{"compound": "amorphous silicon lanthanum aluminum oxynitride (La/(Si+La+Al) = 0.3, Al/(Si+La+Al) = 0.05, N/(N+O) = 0.19)", "method": "r²SCAN+rVV10", "remark": "a learned potential made the glass; this method failed its lab check; its conductivities tend to be low", "κ_AF(600 K) [W m⁻¹ K⁻¹]": 0.872}
{"compound": "amorphous silicon aluminum oxynitride (Al/(Si+Al) = 0.46, N/(N+O) = 0.41)", "method": "r²SCAN+rVV10", "remark": "a learned potential made the glass; this method failed its lab check; its conductivities tend to be low", "κ_AF(600 K) [W m⁻¹ K⁻¹]": 1.56}